DFT results

ZnBeSe₂ (Pmn2₁) by r2SCAN → valence-band separation Ev1 − Ev2 0.09 eV
PbAg₂C₂O₆ (P3̄) by MGGAC → computed Eg (direct) 3.409 eV